Computed values

[r2SCAN+rVV10] Rb2CuCl4 [Cmce]: unit cell volume (Z = 4) = 770.6 Å³, volume per atom = 27.52 Å³
[DFT-r2SCAN] PdBa4O6 [#167]: unit-cell volume (hexagonal axes, Z = 6) = 1150 Å³
[OFR2] Mo4Ta [#166]: unit cell volume (hexagonal axes, Z = 3) = 237.6 Å³, volume per atom = 15.84 Å³
[DFT-r2SCAN] MoMnKO4F [#15]: cell volume (Z = 4) = 509.8 Å³, volume per atom = 15.93 Å³